Calculations on FeZn8 (space group Immm, no. 71) with r2SCAN meta-GGA yield a net moment of 2.47 μB/formula unit. Calculations on CrPt2In (space group P4/mmm, no. 123) with v2-sregTM yield a net moment of 0.00 μB/formula unit. Calculations on Mn2(BO3)F (space group Pnma) with r2SCAN+U yield a net moment of 0.00 μB/formula unit. With r2SCAN meta-GGA, we obtain for SrSiAs2 (space group I-42d, no. 122) a net moment of 0.00 μB/formula unit. Calculations on MnAuSe4 (space group P2/m, no. 10) with r2SCAN meta-GGA yield a net moment of 4.00 μB/formula unit. With HSE06 hybrid DFT, we obtain for BaMnOsO6 (space group P312, no. 149) (remark: doubtful; another spin order may be lower) a net moment of 1.00 μB/formula unit. Calculations on La12AgIr5O36 (space group P-1) with r2SCAN meta-GGA yield a net moment of 0.00 μB/formula unit. Calculations on Co2AlSn2 (space group P-3m1) with r2SCAN meta-GGA yield a net moment of 0.00 μB/formula unit. With r2SCAN+U, we obtain for LiV2O3(PO4) (space group P21, no. 4) a net moment of 2.00 μB/formula unit. With HISS, we obtain for SmTiGe (space group I4/mmm) a net moment of 7.01 μB/formula unit. Calculations on CoReCl6 (space group P-6, no. 174) with r2SCAN+U+rVV10 yield a net moment of 0.00 μB/formula unit. With r2SCAN meta-GGA, we obtain for Hf4TiN5 (space group R-3m) a net moment of 0.00 μB/formula unit. Calculations on Nb4Mn5Al (space group P4/mmm, no. 123) with r2SCAN meta-GGA yield a net moment of 5.91 μB/formula unit. With r2SCAN+rVV10, we obtain for Sb2O5 (space group C2/c) a net moment of 0.00 μB/formula unit. Calculations on Na4Tl15Te20 (space group P4, no. 75) with r2SCAN+rVV10 yield a net moment of 0.00 μB/formula unit. With optB86b-vdW, we obtain for Si2O3Cl2 (space group P321, no. 150) a net moment of 0.00 μB/formula unit. Calculations on Tl3Ca4O9 (space group C2/m, no. 12) with r2SCAN meta-GGA yield a net moment of 1.00 μB/formula unit. Calculations on MnCoNi4 (space group Pmm2, no. 25) with DFT (PBEsol) (remark: doubtful: two programs disagree under PBEsol; another spin order may be lower) yield a net moment of 6.05 μB/formula unit. With r2SCAN+rVV10, we obtain for Ra2RuH6 (space group Fm-3m, no. 225) a net moment of 0.00 μB/formula unit. Calculations on AuBe5-type ZrNi5 (space group F-43m, no. 216) with DFT-LDA (remark: doubtful) yield a net moment of 0.63 μB/formula unit. With PBE+U, we obtain for Mn3CrSiO7 (space group P63, no. 173) (remark: another spin order may be lower) a net moment of 17.00 μB/formula unit. With DFT-LDA, we obtain for La4TiPS2 (space group P2/m, no. 10) (remark: another spin order may be lower) a net moment of 2.64 μB/formula unit. Calculations on Ni8AuCoSn2 (space group P3m1) with DFT (PBEsol) (remark: another spin order may be lower) yield a net moment of 2.44 μB/formula unit. With r2SCAN meta-GGA, we obtain for Ba4GeP4 (space group P-43n, no. 218) a net moment of 0.00 μB/formula unit. With r2SCAN+rVV10, we obtain for AgTaF8 (space group Cmmm, no. 65) a net moment of 0.00 μB/formula unit. Calculations on Mg14ZrBi (space group Amm2) with r2SCAN meta-GGA yield a net moment of 0.00 μB/formula unit. With r2SCAN meta-GGA, we obtain for Y4GeN3 (space group P63/mmc) a net moment of 0.00 μB/formula unit. With r2SCAN meta-GGA, we obtain for Cu2SiS3 (space group Cmc21) a net moment of 0.00 μB/formula unit. Calculations on Ba2Pt3O8 (space group R-3m, no. 166) with r2SCAN meta-GGA yield a net moment of 0.00 μB/formula unit. Calculations on TiCo2Se3 (space group P21/m) with r2SCAN+rVV10 (remark: other calculations of this phase find no net moment) yield a net moment of 3.78 μB/formula unit. With r2SCAN meta-GGA, we obtain for Cs2LaCuBr6 (space group Fm-3m, no. 225) a net moment of 0.00 μB/formula unit. Calculations on pyrite-type copper disulfide with r2SCAN meta-GGA yield a net moment of 0.00 μB/formula unit.